First-principles data

Q: What does PET-MAD-S 1.6 (machine-learned potential) give for PbCdSSe in No. 160?
A: The G_VRH is 23.39 GPa, the aggregate Young's modulus Y (VRH) is 62.27 GPa, the elastic constant C11 is 89.43 GPa, the elastic constant C12 is 48.07 GPa, the elastic constant C13 is 46.48 GPa and the elastic constant C33 is 91.38 GPa.

Q: What does r2SCAN+rVV10 give for Pm-3n Nb3Ge(100) on Pnma Ba3GeO(010)?
A: The shortest interatomic distance across the interface is 2.01 Å and the dipole-induced potential shift at the interface is 2.16 eV.

Q: What does r2SCAN+rVV10 give for NH4AsO2 in P21/c?
A: The electron effective mass for density of states calculations is 2.6 mₑ, the NC (300 K) is 1.1e+20 per cm³, the gap to the next-higher conduction band is 0.00 eV, the mh* is 2.7 mₑ, the valence-band density-of-states effective mass is 4.7 mₑ and the effective valence band density of states (300 K) is 2.6e+20 per cm³.

Task: estimate the r²SCAN result for Ti5NbIr6 in No. 71.
Answer: E_f -0.93 eV/atom